compound  space group  theory  bulk modulus B [GPa]
Ti₃VRh₂  P4/mmm  r²SCAN  175
ordered Zr₀.₅Ti₁.₅Ge  I4mm  PET-MAD-S 1.6 (machine-learned potential)  106
Sc4NiIn3  P4/mmm  r²SCAN  80
Gd₂Ge₂O₇  P1  r²SCAN  121
CaPdAs₂  Cmcm  r²SCAN  79
Mg₂HgS₃  Cc  PET-OMAD-S (machine-learned potential)  57
Mg₃CuGa₂Al₃  P-62m  SevenNet-0 (machine-learned potential)  63
MgTiV(PO₄)₃  Cc  r²SCAN+U  138
La₃AlS  Pm-3m  LDA  60
Ca₈Cr₃RhV₄O₂₄  P-1  r²SCAN+U  193
Ta5W  C2/m  PBEsol  223
MgNiO₂  Imma  r²SCAN+U  189